Simulation summary

At the DFT-r2SCAN level, Ag3AuIn2 [Cmmm] shows a shortest Au–In bond length of 2.90 Å, a shortest Ag–In bond length of 2.94 Å and a minimum Ag–Ag interatomic distance of 2.96 Å.
According to DFT-HSE06, N_{O} in cristobalite-type boron arsenate (remark: further charges may be stable) has a (3+/2+) defect level above the top of the valence band of 1.07 eV, a (3+/2+) defect level below the bottom of the conduction band of 5.79 eV, a (2+/1+) defect level above the top of the valence band of 1.08 eV, a (2+/1+) defect level below the bottom of the conduction band of 5.78 eV, a (1+/0) defect level above the top of the valence band of 1.43 eV and a (1+/0) defect level below the bottom of the conduction band of 5.43 eV.
At the PET-OMat-S (machine-learned potential) level, Mn3FePt2Al6 [I4mm] shows a transverse acoustic velocity v_T in polycrystalline form of 2.148 km s⁻¹ and a Debye temperature (elastic) of 306.4 K.
At the r2SCAN with independent particles and HSE06's gap level, Cd2ZnS3 [Imm2] (gap: HSE06, wavelength: 589, thickness: 500) shows a variation of the optical absorption onset with polarisation of 0.07 eV, an α(589 nm) of 0.00 per μm, a photovoltaic efficiency limit for an absorber thickness of 500 nm of 13.6 % and an independent-particle electronic dielectric constant of 5.27.
According to r2SCAN+rVV10, Ba3U2SnS9 [P-3m1] has a VBM-referenced center of mass of the occupied Sn 5s partial DOS of -7.26 eV, a 5p-projected electron count per Sn site in the occupied bands of 1.9, a 3p-projected electron count per S site in the occupied bands of 4.7 and a VBM-referenced center of mass of the occupied S 3p partial DOS of -3.15 eV.
According to r2SCAN with HSE06 band edges, V_{Cs} in cesium nitrite [P3121] (atomic chemical potentials pinned by the products of host decomposition) (remark: further charges may be stable) has a formation energy with the Fermi level at midgap of 2.13 eV.
According to DFT-r2SCAN, FeB-type LaSi [Pnma] has a F_vib including zero-point energy at 50 K of 30 meV/atom, a F_vib including zero-point energy at 100 K of 26 meV/atom, a F_vib including zero-point energy at 200 K of 7 meV/atom, a F_vib including zero-point energy at 298 K of -24 meV/atom, a F_vib including zero-point energy at 600 K of -160 meV/atom and a F_vib including zero-point energy at 1000 K of -400 meV/atom.
According to DFT-r2SCAN, CaMg6Si2 [P4/mmm] has a 450 nm reflectance of 68 %, a 550 nm reflectance of 69 %, a 633 nm reflectance of 66 % and a 650 nm reflectance of 65 %.